Simulation summary

PBEsol predicts that GeLaPd2Si in I4mm (on the lattice of LaCu2GeSi) (remark: without LO-TO splitting) has a top zone-centre optical mode of 379 cm^-1. r2SCAN predicts that CaCs2F2H2 in I4/mmm (at 1 GPa) has a wavenumber of the lowest-lying optical phonon at the Brillouin zone centre (negative if imaginary) of 54.10 cm^-1, a mean high-frequency relative permittivity of 2.694, an orientationally averaged refractive index in the long-wavelength limit of 1.641 and an extraordinary minus ordinary refractive index of -0.009. r2SCAN predicts that a neutral Ni-on-Pd antisite defect in NiPd2Zn in Fm-3m (32-atom cell) has an average outward displacement of the defect's nearest neighbors of -0.060 angstrom and a maximum host-atom displacement of 0.080 angstrom. r2SCAN gives the (0001) surface plane of Al6C4Mn in P-3m1 an E_surf of 1.21 J/m2.